Computed values

Ag₂CuGeS₄ [I4̄, #82] | r²SCAN | absolute value of eQV_zz/h at the germanium nucleus: 0.913 MHz | highest pure quadrupole resonance frequency of germanium: 0.152 MHz | principal EFG component Vzz at the S site: 12.2 ×10²¹ V/m² | S quadrupolar asymmetry parameter ηQ: 0.10 | absolute value of eQV_zz/h at the sulfur nucleus: 20.4 MHz | highest pure quadrupole resonance frequency of sulfur: 10.2 MHz
Sm2Hg2W3O12(SO4) [P1] | the Bethe-Salpeter equation (on r2SCAN's bands) | lowest singlet exciton binding energy from the Bethe–Salpeter equation: 0.787 eV | energy of the first bright exciton relative to the lowest singlet exciton: 0.000 meV | energy of the first non-dark singlet exciton relative to the lowest singlet: 0.000 meV | first bright exciton's total oscillator strength: 1.25 per nm³ | oscillator strength of the first bright exciton along its strongest polarization direction: 3.7 per nm³ | ΔEST: 637.4 meV
1L ZrS₃ contacted by Pd(100) | r2SCAN+rVV10 (remark: the sheet didn't stay whole) | work of adhesion W_adh for rigid separation: 2.334 J m⁻² | interface distance d: 1.948 Å | work function Φ of the contact: 5.172 eV | change in E_vac after adding the 2D layer: -0.014 eV
CsRbSiO₂S [C2/m, #12] | r2SCAN+rVV10 | computed smallest valence-to-conduction band separation at the same k-point: 4.08 eV